With r²SCAN, we obtain for tetragonal Hf5Fe3 (#123) a reflectance (450 nm) of 47 %, a reflectance (550 nm) of 49 %, a reflectance (633 nm) of 56 % and a reflectance (650 nm) of 56 %.

With r²SCAN, we obtain for tetragonal Ba2CaMg3Sn4 (#115) a states at the Fermi level of 0.33 per eV per atom.

Calculations on orthorhombic Ba4Pd5As5 (#63) with r²SCAN yield a volume of 24.1 Å³ per atom.

Calculations on La2MnVS6 (P21/c) with r²SCAN yield a mean Bader basin volume (La) of 20.1 Å³, a mean Bader basin volume (Mn) of 10.4 Å³, a mean Bader basin volume (V) of 9.8 Å³ and a mean Bader basin volume (S) of 25.0 Å³.